Calculated properties

With r²SCAN+rVV10 with HSE06 band edges, we obtain for AgCu2PS4 (010) [Pmn21] deposited on Te (10-10) [P3121] a VBO (AgCu2PS4 relative to Te) of -0.776 eV and a CBO (AgCu2PS4 relative to Te) of 1.31 eV. With r²SCAN+rVV10 with HSE06 band edges, we obtain for Ge (111) [Fd-3m] deposited on K2O (111) [Fm-3m] a VBO (Ge relative to K2O) of 0.861 eV and a CBO (Ge relative to K2O) of -1.68 eV. Calculations on NaCl (100) [Fm-3m] deposited on ZnS (100) [F-43m], coincidence cell 2 with r²SCAN+rVV10 with HSE06 band edges yield a VBO (NaCl relative to ZnS) of -2.57 eV and a CBO (NaCl relative to ZnS) of 0.716 eV. Calculations on Ba2ZrO4 (001) [I4/mmm] deposited on Sr3P4 (100) [Fdd2] with r²SCAN+rVV10 with HSE06 band edges yield a VBO (Ba2ZrO4 relative to Sr3P4) of -2.47 eV and a CBO (Ba2ZrO4 relative to Sr3P4) of 0.644 eV. With r²SCAN+rVV10 with HSE06 band edges, we obtain for CsF (100) [Fm-3m] deposited on BeF2 (10-11) [P3121] a VBO (CsF relative to BeF2) of 4.29 eV and a CBO (CsF relative to BeF2) of 0.575 eV. Calculations on LaNbO4 (010) [C2/c] deposited on TiO2 (101) [I41/amd] with r²SCAN+rVV10 with HSE06 band edges yield a VBO (LaNbO4 relative to TiO2) of -0.297 eV and a CBO (LaNbO4 relative to TiO2) of 1.37 eV. With r²SCAN+rVV10 with HSE06 band edges, we obtain for GeS (100) [Pnma] deposited on PtS2 (0001) [P-3m1] a VBO (GeS relative to PtS2) of 0.48 eV and a CBO (GeS relative to PtS2) of 0.97 eV. With r²SCAN+rVV10 with HSE06 band edges, we obtain for AlGaN2 (100) [Pmc21] [wurtzite (11-20)] deposited on Si3Ge (112) [P-4m2] [diamond structure (110)] a VBO (AlGaN2 relative to Si3Ge) of -2.37 eV and a CBO (AlGaN2 relative to Si3Ge) of 1.20 eV. With r²SCAN+rVV10 with dielectric-dependent hybrid r²SCAN band edges, we obtain for InAs (110) [F-43m] deposited on CdSe (110) [F-43m], coincidence cell 2 (remark: this method missed its lab check) a VBO (InAs relative to CdSe) of 1.10 eV and a CBO (InAs relative to CdSe) of -0.37 eV. With r²SCAN+rVV10 with HSE06 band edges, we obtain for P4/nmm Ba2OTe(001) on I222 Ag2BaSnS4(001) a VBO (Ba2OTe relative to Ag2BaSnS4) of -0.22 eV and a CBO (Ba2OTe relative to Ag2BaSnS4) of 0.88 eV. With r²SCAN+rVV10 with HSE06 band edges, we obtain for CaSe (100) [Fm-3m] deposited on LaOS (201) [Cmce] a VBO (CaSe relative to LaOS) of -0.460 eV and a CBO (CaSe relative to LaOS) of -0.127 eV. Calculations on LaAsTe (101) [Pnma] deposited on CuAlTe2 (001) [I-42d] with r²SCAN+rVV10 with HSE06 band edges yield a VBO (LaAsTe relative to CuAlTe2) of 0.65 eV and a CBO (LaAsTe relative to CuAlTe2) of -1.00 eV. Calculations on KF (100) [Fm-3m] deposited on C (100) [Fd-3m], coincidence cell 3 with r²SCAN+rVV10 with HSE06 band edges yield a VBO (KF relative to C) of -1.68 eV and a CBO (KF relative to C) of 1.42 eV. With r²SCAN+rVV10 with HSE06 band edges, we obtain for Pnnm RuAs2(010) on R3m CsGeI3(11-20) a VBO (RuAs2 relative to CsGeI3) of -1.11 eV and a CBO (RuAs2 relative to CsGeI3) of -1.18 eV. Calculations on CuGaSe2 (110) [I-42d] deposited on MgSiAs2 (110) [I-42d] with DFT-HSE06 (remark: this method missed its lab check) yield a VBO (CuGaSe2 relative to MgSiAs2) of 0.14 eV and a CBO (CuGaSe2 relative to MgSiAs2) of -0.24 eV. With r²SCAN+rVV10 with HSE06 band edges, we obtain for Li3NbO4 (110) [I-43m] deposited on CdS (110) [F-43m] a VBO (Li3NbO4 relative to CdS) of -1.39 eV and a CBO (Li3NbO4 relative to CdS) of 1.99 eV. With r²SCAN+rVV10 with HSE06 band edges, we obtain for TiS3 (001) [P21/m] deposited on Ga7Te10 (01-12) [R32] a VBO (TiS3 relative to Ga7Te10) of 0.51 eV and a CBO (TiS3 relative to Ga7Te10) of 0.11 eV. Calculations on I-42d AgAlTe2(101) on P21/m HfSe3(001) with r²SCAN+rVV10 with HSE06 band edges yield a VBO (AgAlTe2 relative to HfSe3) of 0.32 eV and a CBO (AgAlTe2 relative to HfSe3) of 1.45 eV. Calculations on F-43m AgI(110) on P-4m2 HgCdTe2(100) [zincblende (110)], fit 2 with r²SCAN+rVV10 with HSE06 band edges (remark: not checked against measurements) yield a VBO (AgI relative to HgCdTe2) of -0.61 eV and a CBO (AgI relative to HgCdTe2) of 1.23 eV. Calculations on I-42d CdSnP2(100) on I-42d CdGeAs2(100), fit 3 with r²SCAN+rVV10 (remark: not checked against measurements) yield a VBO (CdSnP2 relative to CdGeAs2) of -0.39 eV and a CBO (CdSnP2 relative to CdGeAs2) of 0.33 eV. Calculations on Rb2S3 (100) [Cmc21] deposited on TiO2 (101) [I41/amd] with r²SCAN+rVV10 with HSE06 band edges yield a VBO (Rb2S3 relative to TiO2) of 2.99 eV and a CBO (Rb2S3 relative to TiO2) of 1.80 eV. With r²SCAN+rVV10 with dielectric-dependent hybrid r²SCAN band edges, we obtain for ZnSnAs2 (110) [I-42d] deposited on ZnSnP2 (110) [I-42d] (remark: not checked against measurements) a VBO (ZnSnAs2 relative to ZnSnP2) of 0.45 eV and a CBO (ZnSnAs2 relative to ZnSnP2) of -0.71 eV. Calculations on NaH (100) [Fm-3m] deposited on CdSe (110) [F-43m] with r²SCAN+rVV10 with HSE06 band edges yield a VBO (NaH relative to CdSe) of -0.97 eV and a CBO (NaH relative to CdSe) of 2.54 eV. Calculations on ZnTe (100) [F-43m] deposited on CdSe (100) [F-43m], coincidence cell 3 with DFT-HSE06 yield a VBO (ZnTe relative to CdSe) of 0.90 eV. Measurements on the interface of ZnTe with CdSe find a valence band offset of 0.64 eV (ZnTe's edge is the higher, film). With r²SCAN+rVV10 with HSE06 band edges, we obtain for KF (100) [Fm-3m] deposited on SrSiO3 (100) [C2/c], coincidence cell 2 a VBO (KF relative to SrSiO3) of -1.68 eV and a CBO (KF relative to SrSiO3) of 0.259 eV. Calculations on F-43m AlAs(110) on P-3m1 BaMg2Bi2(10-11) with r²SCAN+rVV10 with HSE06 band edges yield a VBO (AlAs relative to BaMg2Bi2) of -1.25 eV. With r²SCAN+rVV10 with HSE06 band edges, we obtain for ZrO2 (111) [Fm-3m] deposited on OsSb2 (110) [Pnnm] a VBO (ZrO2 relative to OsSb2) of -2.72 eV and a CBO (ZrO2 relative to OsSb2) of 1.39 eV. Calculations on Sn2S3 (001) [Pnma] deposited on InGaZnO4 (11-20) [R3m] with r²SCAN+rVV10 with HSE06 band edges yield a VBO (Sn2S3 relative to InGaZnO4) of 1.85 eV and a CBO (Sn2S3 relative to InGaZnO4) of 0.0889 eV. Calculations on CaF2 (110) [Fm-3m] deposited on HgCdTe2 (100) [P-4m2] [zincblende (110)] with r²SCAN+rVV10 with HSE06 band edges yield a VBO (CaF2 relative to HgCdTe2) of -4.81 eV and a CBO (CaF2 relative to HgCdTe2) of 4.25 eV. With r²SCAN+rVV10 with HSE06 band edges, we obtain for I-42d CdGeAs2(110) on I-42d AgInSe2(110) (remark: not checked against measurements) a VBO (CdGeAs2 relative to AgInSe2) of 0.52 eV and a CBO (CdGeAs2 relative to AgInSe2) of 0.09 eV. With r²SCAN+rVV10 with dielectric-dependent hybrid r²SCAN band edges, we obtain for AgAlS2 (110) [I-42d] deposited on ZnSiAs2 (110) [I-42d], coincidence cell 2 (remark: this method missed its lab check) a VBO (AgAlS2 relative to ZnSiAs2) of -1.59 eV and a CBO (AgAlS2 relative to ZnSiAs2) of 0.44 eV. Calculations on Sr2Si (100) [Pnma] deposited on Ge (111) [Fd-3m] with r²SCAN+rVV10 with HSE06 band edges yield a VBO (Sr2Si relative to Ge) of -0.40 eV and a CBO (Sr2Si relative to Ge) of -0.28 eV.